Calculated properties

Crystal & Space group & Case & Method & Result \\
\hline
Ag2Zn5P2I6 & I-42m & temperature: 300 & Boltzmann equation in PET-MAD, on a structure that the potential relaxed and DFT didn't & share of the lattice thermal conductivity that is tunnelling between modes at 300 K by the Boltzmann equation in a learned potential 25 %; share of the heat-carrying phonons' scattering that is by four-phonon collisions at 300 K by the Boltzmann equation in a learned potential 18 %; free path beyond which half of the heat is carried at 300 K by the Boltzmann equation in a learned potential 33.9 nm \\
Li3WO3N & P63mc & temperature: 300 & Boltzmann equation in PET-MAD, on a structure that the potential relaxed and DFT didn't & share of the lattice thermal conductivity that is tunnelling between modes at 300 K by the Boltzmann equation in a learned potential 3 %; share of the heat-carrying phonons' scattering that is by four-phonon collisions at 300 K by the Boltzmann equation in a learned potential 6 %; free path beyond which half of the heat is carried at 300 K by the Boltzmann equation in a learned potential 56.9 nm; lattice thermal conductivity along a at 300 K by the Boltzmann equation in a learned potential 10.52 W/(m K); lattice thermal conductivity along b at 300 K by the Boltzmann equation in a learned potential 10.52 W/(m K); lattice thermal conductivity along c at 300 K by the Boltzmann equation in a learned potential 16.15 W/(m K) \\